DFT results

[rev-vdW-DF2] ZrWGe in P-62m, no. 189 (remark: doubtful: it includes the strain energy of another functional's geometry): formation energy from the elements = -0.37 eV/atom
[r2SCAN+D3(BJ)] TaW3Se8 in Imm2, +0.5% uniaxial strain along [100]: maximum first-shell bond length around tungsten = 2.545 Å, average strain perpendicular to the loading direction = -0.072 %
[r2SCAN] Mn5P4 in I4/m, no. 87: product of resistivity and electron mean free path along the least favourable axis = 50.8 ×10⁻¹⁶ Ω m²
[PBEsol] RuPtGa2 in Fm-3m: electron-phonon interaction constant lambda = 0.274, electron mean free path (EMFP) at 300 K = 14.29 nm
[r2SCAN] La4Ir6O19 in I23, no. 197: electron effective mass m* = 2.10 mₑ
[r2SCAN+rVV10] (120) magnesium tin nitride surface in Pna2_1, no. 33: surface formation energy = 1.92 J m-2
[r2SCAN] La2Zn2O5 in Pnma, no. 62: electron effective mass m* = 0.47 mₑ
[r2SCAN] LiRh3 in Imm2, no. 44: superconducting energy gap = 0.065 meV, London penetration depth λ_L = 35 nm, ξ = 1200 nm, renormalized Sommerfeld coefficient γ_0(1 + λ_ep) = 11 mJ/(K² mol of formula units), electronic density of states N(E_F) for both spin directions = 0.81 per eV per atom, Drude plasma frequency = 6.6 eV